Hg<sub>4</sub>CdSe<sub>5</sub> [I-4m2] | r²SCAN+rVV10 | plasmonic quality −ε1/ε2 at 633 nm: 0.00 | reflectance at 633 nm: 29 %
Ta2Se3S3 [Pm] | DFT-r2SCAN | plasmonic quality −ε1/ε2 at 633 nm: 0.00 | reflectance at 633 nm: 41 % | transmittance of daylight through a film 10 nm thick: 58 %
Ac<sub>2</sub>GeTe<sub>7</sub> [Cmm2] | r²SCAN+D4 | plasmonic quality −ε1/ε2 at 633 nm: 0.00 | reflectance at 633 nm: 42 % | share of sunlight that a flat surface absorbs: 47 % | transmittance of daylight through a film 10 nm thick: 62 %
KCuZrTe<sub>3</sub> [Cmcm] | r²SCAN+rVV10 | plasmonic quality −ε1/ε2 at 633 nm: 0.00 | reflectance at 633 nm: 40 % | transmittance of daylight through a film 10 nm thick: 40 % | contrast of the reflectance between polarisations at 633 nm: 20 points
ScF<sub>2</sub> [P-3m1] | r²SCAN+rVV10 | plasmonic quality −ε1/ε2 at 633 nm: 4.25 | reflectance at 633 nm: 61 %
SrSbSeF [C2/m] | DFT-r2SCAN | plasmonic quality −ε1/ε2 at 633 nm: 0.52 | reflectance at 633 nm: 54 % | transmittance of daylight through a film 10 nm thick: 78 %